Calculations on orthorhombic Nb2WMo (Pmm2) with PBE yield a cell volume V of 135.1 Å³ and a number of formula units Z of 2.
With r²SCAN, we obtain for orthorhombic silver metaniobate (Pbcm) a conventional cell volume (Z = 8) of 489.6 Å³.